Crystal; Space group; Theory; Result
Sr₂CdWO₆; C2/m, monoclinic; DFT-r2SCAN; conventional cell volume (20 atoms) 273.6 Å³
Hf₂MnO₃; P-62c, hexagonal; SOGGA11; "conventional cell volume 144.4 Å³; number of formula units Z 2"